| Formula | Symmetry | Method | Result |
|---|---|---|---|
| Ag2CdGeTe4 | I-4 | r2SCAN+rVV10 | rms displacement at 298 K (Ag, c) 0.184 Å; rms displacement at 298 K (Ag, perpendicular to c) 0.194 Å; rms displacement at 298 K (Cd, c) 0.159 Å; rms displacement at 298 K (Cd, perpendicular to c) 0.170 Å; rms displacement at 298 K (Ge, c) 0.118 Å; rms displacement at 298 K (Ge, perpendicular to c) 0.122 Å |
| LaLuO3 | Pnma | r²SCAN | rms displacement at 298 K (O, a) 0.091 Å; rms displacement at 298 K (O, b) 0.101 Å; rms displacement at 298 K (O, c) 0.091 Å |
| BaGa₄O₇ | Pmn2₁, No. 31 | r²SCAN | rms displacement at 298 K (O, a) 0.100 Å; rms displacement at 298 K (O, b) 0.119 Å; rms displacement at 298 K (O, c) 0.111 Å |
| ordered Ca₂Ge₀.₅Si₀.₅ | R-3m, No. 166 | r²SCAN | rms displacement at 298 K (Ca, c) 0.109 Å; rms displacement at 298 K (Ca, perpendicular to c) 0.109 Å; rms displacement at 298 K (Ge, c) 0.095 Å; rms displacement at 298 K (Ge, perpendicular to c) 0.095 Å; rms displacement at 298 K (Si, c) 0.095 Å; rms displacement at 298 K (Si, perpendicular to c) 0.096 Å |
| Sr₂Mn₂OSe₂F₂ | I4/mmm, No. 139 | r²SCAN | rms displacement at 298 K (Se, c) 0.091 Å; rms displacement at 298 K (Se, perpendicular to c) 0.100 Å; rms displacement at 298 K (F, c) 0.116 Å; rms displacement at 298 K (F, perpendicular to c) 0.098 Å |
| RbLiSe | P4/nmm, No. 129 | r2SCAN+rVV10 | rms displacement at 298 K (Rb, c) 0.142 Å; rms displacement at 298 K (Rb, perpendicular to c) 0.136 Å; rms displacement at 298 K (Li, c) 0.142 Å; rms displacement at 298 K (Li, perpendicular to c) 0.142 Å; rms displacement at 298 K (Se, c) 0.125 Å; rms displacement at 298 K (Se, perpendicular to c) 0.111 Å |
| Sr₄RhNbO₈ | Cmmm, No. 65 | r²SCAN | rms displacement at 298 K (Nb, a) 0.051 Å; rms displacement at 298 K (Nb, b) 0.065 Å; rms displacement at 298 K (Nb, c) 0.051 Å; rms displacement at 298 K (O, a) 0.096 Å; rms displacement at 298 K (O, b) 0.087 Å; rms displacement at 298 K (O, c) 0.095 Å |
| CsOsH₂Br₈ | P-1, No. 2 | r2SCAN+rVV10 | rms displacement at 298 K (H, a) 0.249 Å; rms displacement at 298 K (H, b) 0.246 Å; rms displacement at 298 K (H, c) 0.203 Å; rms displacement at 298 K (Br, a) 0.179 Å; rms displacement at 298 K (Br, b) 0.176 Å; rms displacement at 298 K (Br, c) 0.163 Å |
| KPt₂Se₃ | R-3m, No. 166 | r2SCAN+rVV10 | rms displacement at 298 K (K, c) 0.136 Å; rms displacement at 298 K (K, perpendicular to c) 0.175 Å; rms displacement at 298 K (Pt, c) 0.135 Å; rms displacement at 298 K (Pt, perpendicular to c) 0.087 Å; rms displacement at 298 K (Se, c) 0.136 Å; rms displacement at 298 K (Se, perpendicular to c) 0.101 Å |
| La₄Cu₄O₄SeS₃ | P4mm, No. 99 | r²SCAN | rms displacement at 298 K (La, c) 0.079 Å; rms displacement at 298 K (La, perpendicular to c) 0.072 Å; rms displacement at 298 K (Cu, c) 0.133 Å; rms displacement at 298 K (Cu, perpendicular to c) 0.144 Å; rms displacement at 298 K (O, c) 0.095 Å; rms displacement at 298 K (O, perpendicular to c) 0.077 Å |
| CrTiTaO₆ | P4₂nm, No. 102 | r2SCAN+U | rms displacement at 298 K (Cr, c) 0.051 Å; rms displacement at 298 K (Cr, perpendicular to c) 0.056 Å; rms displacement at 298 K (Ti, c) 0.067 Å; rms displacement at 298 K (Ti, perpendicular to c) 0.082 Å; rms displacement at 298 K (Ta, c) 0.060 Å; rms displacement at 298 K (Ta, perpendicular to c) 0.072 Å |
| ZnMn₃Cr₈S₁₆ | R3m, No. 160 | r²SCAN | rms displacement at 298 K (Zn, c) 0.091 Å; rms displacement at 298 K (Zn, perpendicular to c) 0.090 Å; rms displacement at 298 K (Mn, c) 0.088 Å; rms displacement at 298 K (Mn, perpendicular to c) 0.088 Å; rms displacement at 298 K (Cr, c) 0.075 Å; rms displacement at 298 K (Cr, perpendicular to c) 0.075 Å |
| Sr₆Te₅Se | C2/m, No. 12 | r2SCAN+rVV10 | rms displacement at 298 K (Se, a) 0.107 Å; rms displacement at 298 K (Se, b) 0.106 Å; rms displacement at 298 K (Se, c) 0.106 Å |
| CaLa₂PdO₆ | P2₁/c, No. 14 | r²SCAN | rms displacement at 298 K (Pd, a) 0.056 Å; rms displacement at 298 K (Pd, b) 0.055 Å; rms displacement at 298 K (Pd, c) 0.056 Å; rms displacement at 298 K (O, a) 0.090 Å; rms displacement at 298 K (O, b) 0.089 Å; rms displacement at 298 K (O, c) 0.092 Å |
| Bi2MgTe4 | R-3m | r2SCAN+rVV10 | rms displacement at 298 K (Bi, c) 0.128 Å; rms displacement at 298 K (Bi, perpendicular to c) 0.111 Å; rms displacement at 298 K (Mg, c) 0.134 Å; rms displacement at 298 K (Mg, perpendicular to c) 0.122 Å; rms displacement at 298 K (Te, c) 0.116 Å; rms displacement at 298 K (Te, perpendicular to c) 0.105 Å |
| AuScSnS3 | Cmcm | r²SCAN | rms displacement at 298 K (Sn, a) 0.103 Å; rms displacement at 298 K (Sn, b) 0.112 Å; rms displacement at 298 K (Sn, c) 0.191 Å; rms displacement at 298 K (S, a) 0.103 Å; rms displacement at 298 K (S, b) 0.116 Å; rms displacement at 298 K (S, c) 0.087 Å |
| Ba₂Sr₂BiSbO | I4mm, No. 107 | r2SCAN+rVV10 | rms displacement at 298 K (Ba, c) 0.123 Å; rms displacement at 298 K (Ba, perpendicular to c) 0.109 Å; rms displacement at 298 K (Sr, c) 0.109 Å; rms displacement at 298 K (Sr, perpendicular to c) 0.094 Å; rms displacement at 298 K (Bi, c) 0.097 Å; rms displacement at 298 K (Bi, perpendicular to c) 0.102 Å |
| copper niobate | Pbcn, No. 60 | r²SCAN | rms displacement at 298 K (Cu, a) 0.073 Å; rms displacement at 298 K (Cu, b) 0.064 Å; rms displacement at 298 K (Cu, c) 0.089 Å; rms displacement at 298 K (Nb, a) 0.063 Å; rms displacement at 298 K (Nb, b) 0.061 Å; rms displacement at 298 K (Nb, c) 0.062 Å |
| MnSiO3 | Pbcn | r2SCAN+U | rms displacement at 298 K (O, a) 0.089 Å; rms displacement at 298 K (O, b) 0.113 Å; rms displacement at 298 K (O, c) 0.093 Å |
| CrSnIrO6 | P42nm | r2SCAN+U | rms displacement at 298 K (O, c) 0.059 Å; rms displacement at 298 K (O, perpendicular to c) 0.072 Å |
| AuAlSe₂ | P4₂/m, No. 84 | r2SCAN+rVV10 | rms displacement at 298 K (Au, c) 0.148 Å; rms displacement at 298 K (Au, perpendicular to c) 0.165 Å; rms displacement at 298 K (Al, c) 0.115 Å; rms displacement at 298 K (Al, perpendicular to c) 0.164 Å; rms displacement at 298 K (Se, c) 0.136 Å; rms displacement at 298 K (Se, perpendicular to c) 0.155 Å |
| Zn₂GaCr₃Te₈ | R-3m, No. 166 | r2SCAN+rVV10 | rms displacement at 298 K (Zn, c) 0.111 Å; rms displacement at 298 K (Zn, perpendicular to c) 0.108 Å; rms displacement at 298 K (Ga, c) 0.102 Å; rms displacement at 298 K (Ga, perpendicular to c) 0.130 Å; rms displacement at 298 K (Cr, c) 0.089 Å; rms displacement at 298 K (Cr, perpendicular to c) 0.089 Å |
| Sr₃MnN₃ | Cmcm, No. 63 | r²SCAN | rms displacement at 298 K (N, a) 0.095 Å; rms displacement at 298 K (N, b) 0.090 Å; rms displacement at 298 K (N, c) 0.097 Å |
| LuWO₄ | P2/c, No. 13 | r2SCAN+U | rms displacement at 298 K (O, a) 0.075 Å; rms displacement at 298 K (O, b) 0.076 Å; rms displacement at 298 K (O, c) 0.077 Å |